Rb₂WO₂F₄ (space group No. 12)
functional: r2SCAN+D3(BJ)
static dielectric constant: 9

BaB2O4 (space group R-3c)
functional: r2SCAN
static dielectric constant: 7
experimental value: BaB2O4 (β, R3c): static permittivity = 6.7 (in the basal plane, constant stress)

MgPdO₃ (space group No. 161)
functional: r2SCAN
static dielectric constant: 14

Ga₃AlP₂As₂ (space group No. 25)
functional: r2SCAN+D3(BJ)
static dielectric constant: 12

Cs₄Mg₃F₁₀ (space group No. 64)
functional: r2SCAN
static dielectric constant: 7

CaMo2O4 (space group Pnma)
functional: r2SCAN+U and HSE06
static dielectric constant: 12

Ge (space group P43212)
functional: PBEsol
remark: doubtful
static dielectric constant: 38
experimental value: Ge (diamond, Fd-3m): static permittivity = 16 (300 K)

BeZn₂S₃ (space group No. 44)
functional: PBEsol
static dielectric constant: 9

CaCu₂SiS₄ (space group No. 121), +1.6% uniaxial deformation along [100], cell otherwise fixed
functional: PBEsol
static dielectric constant: 11

Gd₂W₂MoO₁₂ (space group No. 19)
functional: HSE06
static dielectric constant: 6

BaAg₂TiF₈ (space group No. 10)
functional: r2SCAN
static dielectric constant: 10

CsNdTe2 (space group R-3m)
functional: r2SCAN and r2SCAN+rVV10
static dielectric constant: 12

K₄BaSi₃O₉ (space group No. 40)
functional: r2SCAN
static dielectric constant: 8

scheelite-type HfSiO4 (space group I41/a)
functional: r2SCAN
static dielectric constant: 14
experimental value: HfSiO4 (amorphous): static permittivity = 15

ZnScGaO₄ (space group No. 160)
functional: r2SCAN
static dielectric constant: 14

ZnNiP₄O₁₂ (space group No. 15)
functional: r2SCAN+U and HSE06
static dielectric constant: 6

K₃BiS₃ (space group No. 198)
functional: r2SCAN and r2SCAN+rVV10
static dielectric constant: 8

SmTiO₃Cl (space group No. 12)
functional: r2SCAN
static dielectric constant: 36

Si₇Se₁₂S₂ (space group No. 82)
functional: HSE06
static dielectric constant: 4

RbFeCr₂O₈ (space group No. 62)
functional: r2SCAN+U and HSE06
static dielectric constant: 11

CsSeCN (space group Pnma)
functional: r2SCAN and r2SCAN+rVV10
static dielectric constant: 5

Na₃Li₃Lu₄O₉ (space group No. 11)
functional: HSE06
static dielectric constant: 13

Bi₄Ti₃O₁₂ (space group No. 9)
functional: r2SCAN
static dielectric constant: 95
experimental value: Bi4Ti3O12 (phase not stated): static permittivity = 112 (298 K, at 1 kHz)

Na2TaBiO6 (space group R3), -0.8% biaxial strain in the (0001) plane
functional: PBEsol
static dielectric constant: 43

2H-SiC (space group P63mc), +1.5% shear strain between [1-100] and [11-20]
functional: r2SCAN+D4
static dielectric constant: 10
experimental value: unstrained SiC (phase not stated, 6-layer polytype): static permittivity = 9.7 (given for both 3C and 6H polytypes)

Ca₂CN₂Cl₂ (space group No. 12)
functional: PBEsol
static dielectric constant: 8

weberite-type Gd₃NbO₇ (space group No. 20)
functional: PBEsol
static dielectric constant: 30

La₂CoGeO₆ (space group No. 14)
functional: r2SCAN+U and HSE06
static dielectric constant: 23

Ruddlesden-Popper Ba2SnO4 (space group I4/mmm)
functional: r2SCAN
static dielectric constant: 17

monoclinic Li₂MnO₃
functional: r2SCAN+U and HSE06
static dielectric constant: 16
experimental value: static permittivity = 11.9 (ceramic, microwave, sintered with barium copper borate aid at 930 C)

Mg₂ZrS₃O (space group No. 8)
functional: r2SCAN+D3(BJ)
static dielectric constant: 13

NaLa₂RbTe₄ (space group No. 10)
functional: PBEsol
static dielectric constant: 16